When HfGaAlMgO6 (R3) is calculated with HSE06, the calculated bandgap energy is 6.48 eV.
We ran HSE06 on BaGeP (P21/m) and found that its calculated bandgap energy is 0.00 eV.
We ran r2SCAN on HgLi2SiO4 (I-42m) and found that its magnetic moment is 0.00 μB/atom.
We ran r2SCAN on the ZrGd2O5(100) surface (Cmcm) (ZrGd2O5 termination above ZrGd2O5) and found that its filled surface-state level above E_v is 0.45 eV and its half the trace of the surface stress tensor (tensile positive) is 1.2 N/m.
We ran r2SCAN on the AgGeSiP3(100) surface (Cm) (AgP termination above Si) and found that its work function φ is 5.37 eV.
When PdCs2I6 (Fm-3m) is calculated with r2SCAN+rVV10, the cesium phonon band centre is 52 cm^-1, the palladium phonon band centre is 164 cm^-1 and the iodine phonon band centre is 72 cm^-1.
When ordoñezite (ZnSb2O6) (at 300 K) is calculated with r2SCAN, the lattice thermal conductivity along the a axis within a single 100 nm grain is 11 W m-1 K-1, the grain-interior phonon thermal conductivity parallel to b at 100 nm grain size is 11 W m-1 K-1 and the κ_L along c in a single 100 nm grain is 10 W m-1 K-1.
We ran r2SCAN+rVV10 on K2Sn2O3 (I213) and found that its modulus of rigidity (G) is 21 GPa and its E-modulus is 50 GPa.
When CH3NH3AsO2·H2O (P21) is calculated with r2SCAN and r2SCAN+rVV10 (remark: signs depend on the cell's orientation), the Pockels tensor component r61 is -0.12 pm/V and the Pockels tensor component r41 is -0.09 pm/V.
We ran HSE06+D3 on garnet-type Al2Co3Si3O12 (remark: D3 may have made this false) and found that its Co spin moment is 2.69 μB.
When ScFeMgO4 (Imma) is calculated with r2SCAN+U, the mean Bader basin volume V_Bader of Mg is 4.5 Å³, the mean Bader basin volume V_Bader of Fe is 9.7 Å³, the mean Bader basin volume V_Bader of Sc is 8.1 Å³ and the mean Bader basin volume V_Bader of O is 13.9 Å³.
We ran r2SCAN+rVV10 on C8H8ClNO6 (P-1) and found that its 2p-projected electron count per N site in the occupied bands is 3.5, its centre of gravity of the occupied N 2p states with respect to the top of the valence band is -6.43 eV, its 3p-projected electron count per Cl site in the occupied bands is 1.4 and its centre of gravity of the occupied Cl 3p states with respect to the top of the valence band is -7.40 eV.
We ran r2SCAN+rVV10 on trigonal Zr5Te6(11-20)/rhombohedral Sb2Te2Se(0001) and found that its shortest nearest-neighbor distance across the interface is 2.88 Å and its interface dipole Δ is -0.324 eV.
We ran r2SCAN on a NiSi2 contact to diamond(110) and found that its interface energy per unit area is 3.64 J m⁻².
We ran r2SCAN on Ni3Dy2Si5 (Ibam) and found that its ρλ along the worst axis is 37.0 ×10⁻¹⁶ Ω m².
When Ni on Cu's site in Cu10Te4S13 (Cm) (site 2a at 0 0 0) is calculated with r2SCAN with HSE06 band edges (remark: further charges may be stable), the charge-state transition level (0/−) referenced to the VBM is 0.92 eV and the charge-state transition level (0/−) under the CBM is 0.33 eV.
We ran HSEsol on Eu3Sb4S9 (Pnma) and found that its magnetic moment is 1.31 μB/atom.
When Ca2PtAlO6 (P21/c) is calculated with r2SCAN, the mean interband ε″ (800–2500 nm) is 1.4.
When C12H13Br2N3Pd (P-1) is calculated with r2SCAN + spin-orbit coupling, the spin-orbit-induced spin splitting in the valence band is 0.00 meV, the coefficient α of the SOC-induced valence-band spin splitting is 0.00 eV Å, the CB spin splitting is 0.00 meV and the conduction-band spin-splitting coefficient α is 0.00 eV Å.
When C6H14O9 (C2/c) is calculated with r2SCAN, the r2SCAN E_g w/o SOC is 5.31 eV.
When C8H6N3NaO2 (C2/c) is calculated with r2SCAN+rVV10, the incompressibility is 18 GPa.
We ran HSE06 on PaSr2P3 (C2/m) and found that its calculated min. direct gap is 1.62 eV, its calculated band gap with SOC is 1.48 eV and its calculated direct band gap with SOC is 1.60 eV.
We ran HSE06 on Cu3NbPo4 (P-43m) and found that its calculated bandgap energy is 1.16 eV.
We ran r2SCAN on Zn4Au3Mn (C2/m) and found that its principal component of the electric field gradient at the manganese site is 1.04 ×10²¹ V/m², its modulus of the manganese nuclear quadrupole coupling e²Qq/h is 8.28 MHz and its highest Mn NQR frequency is 2.48 MHz.
We ran r2SCAN with HSE06 band edges on a nitrogen-on-selenium substitution in PtNa2Se2 (Cmc21) (site 4a at 0 0.05 0.26) and found that its number of unpaired electrons (q = +1) is 0.00, its number of unpaired electrons (q = 0) is 1 and its number of unpaired electrons (q = -1) is 0.00.
When BiLuO4 (P2/c) is calculated with PBEsol, the lowest zone-center optical phonon frequency (negative if imaginary) is 39.43 cm^-1.
We ran HSE06 on ordered Ga1.5Al1.5P2N (P3m1) (-2.4% biaxial strain in the (11-20) plane) and found that its calculated lowest direct bandgap is 0.629 eV, its strain energy E_s is 14.71 meV atom⁻¹ and its average in-plane stress (tensile positive) is -5.938 GPa.
When Ga2MgTe2Se2 (C2) is calculated with HSE06, the ε_∞ is 6.63, the refractive index (RI) is 2.57, the birefringence magnitude is 0.043, the below-bandgap Fresnel reflectance is 0.194 and the electronic contribution to the polarizability is 31.1 Å³ per formula unit.
We ran HSE06 on Sc2MoAl2Ga (C2/m) and found that its density of states within about 0.2 eV of the Fermi energy is 0.520 states/eV per atom.
We ran r2SCAN with HSE06's shift on a-Ge12S37Sb26Se25 (remark: a learned potential made the glass) and found that its refractive index (1550 nm) is 2.657.
When Al9Co2Sr (P6/mmm) is calculated with r2SCAN, the unscreened plasma energy of the conduction electrons is 3.32 eV, the smallest eigenvalue of the unscreened plasma frequency tensor is 2.92 eV, the lowest-energy plasmon is 15.08 eV, the fraction of incident sunlight absorbed by an opaque specimen is 45 %, the T_lum (film thickness 10 nm) is 14 % and the spectral width of the hyperbolic regime is 0.12 eV.
When the (10-10) surface of BaMnP2Se8 (P-3) (5.3 Å film) is calculated with HISS (remark: doubtful), the CBM depth below vacuum is 5.71 eV.